Simulation summary

Crystal, Space group, Case, Theory, Cleavage energy E_cl [J m-2]
BiTeSe₄, P2/m, "atomically thin sheet, 4L", rVV10, 0.48